crystal	space group	system	theory	result
CsBr3	Pnma, no. 62	-	r2SCAN+rVV10	E above hull 0.0 meV/atom; cohesive energy 2.41 eV atom⁻¹; ρ 4.08 g/cm3
Cs3K3HgF8	R-3m, no. 166	-	r²SCAN	average electron effective mass 0.91 m0
KAs	P212121, no. 19	-	r2SCAN and r2SCAN+rVV10	εs 10.0
CuIn3Si2	Pmc21, no. 26	no spin	r²SCAN	ρ 5.80 g/cm3; cohesive energy 3.38 eV atom⁻¹; electronic density of states at the Fermi level N(EF) 0.291 per eV per atom